crystal; space group; case; functional; remark; result; experimental value
CaGaF6; Fm-3m; -; DFT-r2SCAN; -; "calcium electric field gradient (Vzz) 0.00 ×10²¹ V/m²; gallium electric field gradient (Vzz) 0.00 ×10²¹ V/m²; fluorine electric field gradient (Vzz) 5.44 ×10²¹ V/m²; F-site field-gradient asymmetry parameter 0.00"; -
BaOs₂Si₂(100) surface; Pnma; -; DFT-r2SCAN; -; E_vac − EF 1.94 eV; -
V₂Co₉Al; P4/mmm; -; DFT-r2SCAN; -; "V magnetic moment -1.22 μ_B; Al magnetic moment -0.08 μ_B"; -
4H-SiC; P6₃mc; -0.5% biaxial strain in the (10-10) plane; DFT-PBEsol; -; "lowest Γ-point phonon frequency excluding acoustic modes (imaginary reported as negative) 187.3 cm-1; lattice thermal conductivity at room temperature, averaged over x, y and z 434.5 W/mK; 300 K lattice thermal conductivity (LTC) transverse to the c axis 462.8 W/mK; c-axis lattice thermal conductivity at room temperature 377.8 W/mK; κl,avg (300 K, no isotope scattering) 490.6 W/mK"; unstrained SiC (4H, P63mc): thermal conductivity = 4.9 W/(cm K) (300 K), thermal conductivity = 471 W/(m K) (single crystal, in the basal plane, 300 K, semi-insulating), thermal conductivity = 345 W/(m K) (single crystal, along c, 300 K, semi-insulating)
PtSnS; Pca2₁; -; DFT-PBEsol; doubtful; directionally averaged hole effective mass (harmonic mean) 0.451 m_0; -
Li2In2SiS6; Cc; -; DFT-r2SCAN; -; calculated energy band gap 2.65 eV; band gap = 3.61 eV
SrGeSSe; P4/mmm; -; DFT-HSE06; -; "ρ_calc 4.395 g/cm^3; average distance from each atom to its closest neighbor 2.905 angstrom; cell length a 4.200 angstrom; c 5.809 angstrom; ⟨dNN⟩ (Ge site, 6-fold coordination) 2.948 angstrom"; -
Rb₆AuBr₂Cl₃; C2/m; -; r²SCAN+rVV10; -; "energy above hull (E_hull) 27 meV/atom; cohesive energy 3.13 eV/atom; ρ_calc 3.60 g/cm^3; spin-orbit-corrected formation energy per atom -1.807 eV/atom"; -
BaCa(SO₄)₂; P3̄m1; positive charge carriers (holes); r²SCAN + spin-orbit coupling; -; "Seebeck coefficient S at T = 600 K and doping concentration 1e+18 cm⁻³ 760 uV/K; Seebeck coefficient S at T = 600 K and doping concentration 1e+19 cm⁻³ 562 uV/K; Seebeck coefficient S at T = 600 K and doping concentration 1e+20 cm⁻³ 365 uV/K; Seebeck coefficient S at T = 600 K and doping concentration 1e+21 cm⁻³ 178 uV/K"; -
NaNpP₂O₇; C2; -; r²SCAN shifted to the HSE06 gap; -; "direct optical absorption onset E_onset at 1 μm⁻¹ 3.50 eV; calculated absorption onset relative to the band gap 0.25 eV; direct optical absorption onset E_onset at 10 μm⁻¹ 4.88 eV; direct absorption coefficient at 589 nm 0.00 per μm; maximum theoretical PV efficiency for a 0.5-micrometer-thick absorber (direct absorption only) 1.3 %"; -
Ba₃Sb₂O₆(011) surface; P1̄; Sb-terminated, with Ba beneath, from the bulk band edges; DFT-r2SCAN; -; surface electron affinity 1.15 eV; -
Y₂Ag₂Sn₃; Cmcm; -; DFT-r2SCAN; -; "Y 4d electron count per atom (filled states) 2.1; Y 4d-band center vs. EF (occupied states) -2.37 eV; Ag 4d electron count per atom (filled states) 9.8; Ag 4d-band center vs. EF (occupied states) -5.70 eV; Sn 5s electron count per atom (filled states) 1.4; Sn 5s-band center vs. EF (occupied states) -8.07 eV"; -
SrBiPO₆; P312; -; DFT-r2SCAN; -; formation energy per atom -1.96 eV/atom; -
MnPd₂; Cmcm; -; MS-PBEl; "not the ground state; doubtful: it includes the strain energy of another functional's geometry"; formation energy per atom -0.33 eV/atom; -
Nb7Co6; R-3m; -; DFT (LDA); -; density of states N(E) averaged over approximately EF ± 0.4 eV 1.101 states/eV per atom; -
SrMgAl₄; P6/mmm; -; PET-MAD-S 1.6 (machine-learned potential); without LO-TO splitting; highest-frequency Γ mode without LO–TO splitting 316 cm-1; -